First-principles data

## ZnSiAsP (space group I212121)
DFT (r2SCAN) results
unit cell volume: 322.1 Å³
number of formula units Z: 4
volume per atom: 20.13 Å³

## tetragonal In₂Rh (space group I4/mcm, no. 140)
DFT (r2SCAN) results
remark: doubtful
unit cell volume (12 atoms): 253.7 Å³
volume per atom: 21.14 Å³

## cuprite Cu₂O
DFT (r2SCAN) results
unit cell volume: 76.54 Å³
number of atoms in the cell: 6

## orthorhombic Sc₁₈CO₆N₁₁ (space group Pmm2, no. 25)
DFT (r2SCAN) results
unit cell volume (36 atoms): 406.4 Å³

## Ag2CdSiTe4 (space group Pmn21)
DFT (r2SCAN) results
unit cell volume (Z = 2): 504.6 Å³
volume per atom: 31.54 Å³

## triclinic C₂₀H₁₅NO₃ (space group P1̄, no. 2)
r2SCAN+rVV10 results
unit cell volume (Z = 2): 730.1 Å³

## cubic Zn₅Sr (space group F4̄3m, no. 216)
PET-OMAD-S (machine-learned potential) results
unit cell volume (Z = 4): 433.3 Å³

## orthorhombic FeCu₄BiPbS₆ (space group Pmc2₁, no. 26)
DFT (r2SCAN) results
unit cell volume: 500.8 Å³
number of atoms in the cell: 26